Computed values

[r2SCAN + SOC] CsAg3Ca4F12 (space group Im-3): valence-band split-off energy = 0.040 eV, valence-band spin splitting Δv = 0.00 meV, valence-band spin-splitting constant = 0.00 eV Å, conduction-band spin splitting = 0.00 meV, k-linear conduction-band spin-splitting coefficient = 0.00 eV Å
[r2SCAN + SOC] Lu(BH₄)₃ (space group Fm3̄c, no. 226): valence-band split-off energy = 0.024 eV, valence-band spin splitting Δv = 0.00 meV, valence-band spin-splitting constant = 0.00 eV Å, conduction-band split-off energy = 0.14 eV, conduction-band spin splitting = 0.00 meV
[r2SCAN + SOC] YInSe₃ (space group R3m, no. 160): valence-band split-off energy = 0.37 eV, valence-band spin splitting Δv = 0.00 meV, conduction-band spin splitting = 10 meV, k-linear conduction-band spin-splitting coefficient = 0.39 eV Å